Calculated properties

We ran r2SCAN+U on Na2CrMoO4 in P2/m and found that its total magnetic moment per atom is 0.0 μ_B/atom.
We ran r2SCAN meta-GGA on lithium copper fluoride (Li3CuF6) in P2_1/c, #14 and found that its total magnetic moment per atom is 0.2 μ_B/atom.
When Co2ZnGeSi in P3m1 is calculated with r2SCAN meta-GGA, the total magnetic moment per atom is 0.0 μ_B/atom.
When manganese tungsten nitride (MnWN2) in Pbcm, #57 is calculated with r2SCAN meta-GGA, the total magnetic moment per atom is 0.0 μ_B/atom.
When Rb3ReO2N2 in Pmn21 is calculated with DFT (PBE), the total magnetic moment per atom is 0.0 μ_B/atom.
When LiBe4AlN4 in C2/c is calculated with r2SCAN meta-GGA, the total magnetic moment per atom is 0.0 μ_B/atom.
We ran r2SCAN meta-GGA on lithium ruthenium zinc phosphide (Li3Ru6Zn2P6) in I4/mmm, #139 and found that its total magnetic moment per atom is 0.0 μ_B/atom.
When NaTl2CuS2 in P-4m2 is calculated with r2SCAN meta-GGA, the total magnetic moment per atom is 0.0 μ_B/atom.